DFT results

Compound	Space group	Case	Functional	Remark	Result
SrSiO3	P-1	interstitial O	HSE06	-	E(0/+) - E_VBM 0.70 eV; E_CBM - E(0/+) 5.49 eV; E(−/0) - E_VBM 2.95 eV; E_CBM - E(−/0) 3.24 eV; E(2−/−) - E_VBM 3.10 eV; E_CBM - E(2−/−) 3.09 eV
C₁₄H₈N₂O₂	P2₁/c, monoclinic	-	r2SCAN+rVV10 shifted to the HSE06 gap	-	long-wavelength index of refraction 1.95; clamped-ion dielectric permittivity ε(∞) 3.82; optical constant n at 589 nm 2.09; birefringence Δn at long wavelengths 0.326; 589 nm birefringence 0.463; reciprocal dispersive power 7.6
C4H5CdN2O4P	P21/c	-	r2SCAN+rVV10 shifted to the HSE06 gap	-	long-wavelength index of refraction 1.72; clamped-ion dielectric permittivity ε(∞) 2.96; optical constant n at 589 nm 1.75; birefringence Δn at long wavelengths 0.121; 589 nm birefringence 0.136; reciprocal dispersive power 30
Ta₃FeAl₂C	Fd-3m, cubic	-	r²SCAN	-	N(E_F) 0.23 per eV per atom
P6₃/mmc Zr₂InN(0001) covered by Pm-3m ZrRh₃(111)	-	-	r2SCAN+rVV10	-	interfacial work of separation 5.07 J/m2; shortest film–substrate distance 2.57 angstrom; contact potential difference Φ(ZrRh₃) − Φ(Zr₂InN) -0.12 eV
Cu2ZnSiS4	Pc	+1.5% biaxial strain in the (001) plane	r²SCAN	-	min. optical phonon freq. at Γ (imag. as negative) 71.21 1/cm; average electronic part of the relative permittivity 6.742; isotropically averaged refractive index n(λ → ∞) 2.596
Sc₂GeSe₄	C2/m, monoclinic	-	PBEsol	-	min. optical phonon freq. at Γ (imag. as negative) 67.56 1/cm
non-crystalline HfO₂–SrO (67 mol% HfO₂, 33 mol% SrO)	-	-	r2SCAN+rVV10	a learned potential made the glass	harmonic phonon specific heat at 500 K 0.345 J g⁻¹ K⁻¹; harmonic phonon specific heat at 600 K 0.355 J g⁻¹ K⁻¹
TiV₂Ga₃	Cmmm, orthorhombic	uniaxially strained by +1.2% along [010]	HSE06	-	min. optical phonon freq. at Γ (imag. as negative) 178.6 1/cm
Mg₄Al₆O₁₂Te	I-43m, cubic	(110) slab	r²SCAN	-	E_surf 1.52 J/m2
Ca₂Ru₁.₅Sb₀.₅O₇	Fd-3m, cubic	randomly mixed alloy	r²SCAN	-	site-averaged size of the atomic-sphere spin moment on ruthenium 1.42 μ_B; site-averaged size of the atomic-sphere spin moment on oxygen 0.07 μ_B
cubic antiperovskite PdCu₃N	-	S replacing N, 1 in every 8 substituted	MS1	-	near-Fermi-level density of states (DOS, window half-width ≈ 0.4 eV) 0.167 states/eV per atom